## ScCoGe [P-62m]
r2SCAN meta-GGA results
electric field gradient Vzz at Sc: -0.92 ×10²¹ V/m²
EFG asymmetry (Sc): 0.42
magnitude of e²qQ/h at the Sc site: 4.89 MHz
highest zero-field quadrupole resonance frequency of the Sc nuclei: 1.03 MHz
electric field gradient Vzz at Co: -5.55 ×10²¹ V/m²
EFG asymmetry (Co): 0.78

## rhombohedral TbMo6S8 [R-3]
r2SCAN meta-GGA results
λ_dip (reflectance): 460 nm
reflectance at the local minimum of the reflection spectrum: 40 %